Calculated properties

Within HSE06 + spin-orbit coupling, hole carriers in BaMgH4 [Cmcm, no. 63] is found to have a 600 K Seebeck coefficient when doped to 1e+18 carriers per cubic centimeter of 510 uV/K, a 600 K Seebeck coefficient when doped to 1e+19 carriers per cubic centimeter of 314 uV/K, a 600 K Seebeck coefficient when doped to 1e+20 carriers per cubic centimeter of 138 uV/K and a 600 K Seebeck coefficient when doped to 1e+21 carriers per cubic centimeter of 42 uV/K. Va_S× in V3S4 [C2/m, no. 12] (4i, frac. coords. 0.12 0 0.45, μ_S at the S-rich limit) was studied in r²SCAN, where its unrelaxed formation energy E_f equals 3.87 eV and its change in total magnetic moment equals 1.9 Bohr magnetons. Within r2SCAN+rVV10, AgCuHgGeSe4 [I-4, no. 82] is found to have a Ge-site field-gradient asymmetry parameter of 0.00, a Vzz(Se) of 26.7 ×10²¹ V/m² and a Se-site field-gradient asymmetry parameter of 0.61. Within r²SCAN, BaCu4Al8 [I4/mmm, no. 139] is found to have an average Ba Bader charge of 0.89 e, an average Cu Bader charge of -1.09 e and an average Al Bader charge of 0.43 e. Li3BN2 [P21/c, no. 14] was studied in r²SCAN, where its separation between the self-trapped electron level and the bottom of the conduction band equals 1.99 eV, its electron self-trapping energy equals 0.42 eV and its self-trapping energy EST of an electron polaron on a metal or metalloid atom equals 0.42 eV. Fe3Pt12Ga [P4/mmm, no. 123] was studied in r²SCAN, where its distance between the nearest iron and platinum atoms equals 2.73 angstrom, its nearest-neighbour Pt–Pt distance equals 2.74 angstrom and its distance between the nearest platinum and gallium atoms equals 2.75 angstrom. AuAlS2 [Ibam, no. 72] was studied in r2SCAN+rVV10, where its distance between the nearest aluminum and sulfur atoms equals 2.28 angstrom and its distance between the nearest gold and sulfur atoms equals 2.34 angstrom. Ta_V in VFe4AlSi2 [R-3m, no. 166] (on 1 of 4 sublattice sites) was studied in HSE06 (remark: doubtful: it includes the strain energy of another functional's geometry), where its substitutional energy equals 0.6 eV. ZnTe [F-43m, no. 216] (at 600 kelvin) was studied in r2SCAN+rVV10, where its lattice component of thermal conductivity (κl) equals 8.2 W m-1 K-1, its monoisotopic lattice thermal conductivity equals 8.3 W m-1 K-1, its lattice thermal conductivity including grain-boundary scattering (100 nm grains) equals 3.9 W m-1 K-1, its lattice thermal diffusivity equals 5.6 mm²/s, its volumetric specific heat at constant volume equals 1.46 MJ/(m³ K) and its mode-heat-capacity-weighted average anharmonic linewidth as a percentage of frequency equals 3.2. Within r²SCAN, BaCu2F7 [C2/c, no. 15] is found to have a ⟨ωph⟩ of 251 cm⁻¹, a TD derived from the average phonon frequency of 481 K, a width of the largest phonon bandgap of 36 cm⁻¹, a zero-point energy of 46.7 meV atom⁻¹ and a specific heat capacity at constant volume cV (T = 298 K) of 0.545 kJ/(kg K). Within r2SCAN+rVV10, CrSbSe3 [Pnma] (at 300 K) is found to have a cutoff frequency for 50% of the phonon heat transport of 46 cm⁻¹ and a cutoff frequency for 90% of the phonon heat transport of 120 cm⁻¹. Within r²SCAN, ZrTa3Si2Ge2Te4 [Fmm2, no. 42] (remark: doubtful: it includes the strain energy of another functional's geometry) is found to have an alloy formation enthalpy from the I4mm parent compounds ZrTa3Si4Te4 and ZrTa3Ge4Te4 of 5.193 meV atom⁻¹. The Br_Te–Vac_Cd center in zincblende CdTe [F-43m, no. 216] was studied in HSE06, where its total magnetic moment in charge state +1 equals 0 Bohr magnetons and its total magnetic moment in charge state -1 equals 0 Bohr magnetons. AgMg3S4 [Pm-3m, no. 221] was studied in r²SCAN, where its orbital-resolved DOS at EF for Ag 4d (eV⁻¹ per Ag atom) equals 0.27 and its orbital-resolved DOS at EF for S 3p (eV⁻¹ per S atom) equals 0.20. a-HfSiZrOx (Hf:Si:Zr = 62:27:11) was studied in r2SCAN+rVV10 (remark: a learned potential made the glass), where its ε∞ equals 3.77 and its static relative permittivity equals 14.7. The 1s core orbital of oxygen in BaZn2Si2O7 [Cmcm, no. 63] (reference: IrO2, in space group 136) was studied in r²SCAN, where its VBM-referenced binding energy (BE) equals 529.13 eV, its core-level shift equals -0.87 eV, its initial-state core-level shift equals -3.39 eV and its core-level shift due to final-state effects equals 2.52 eV.